Calculated properties

## KVO3 (space group P4mm)
r2SCAN+rVV10 results
volume of the conventional unit cell (Z = 1): 64.40 Å³

## AgNbO3 (space group Pbcm)
r2SCAN+rVV10 results
volume of the conventional unit cell (Z = 8): 483.6 Å³
volume per atom: 12.09 Å³

## CdBeS2 (space group Pna2_1)
hybrid DFT (HSE06) results
volume of the conventional unit cell (16 atoms): 304.8 Å³

## CaAgGa3 (space group I-4m2)
DFT-PBEsol results
volume of the conventional unit cell (10 atoms): 194.5 Å³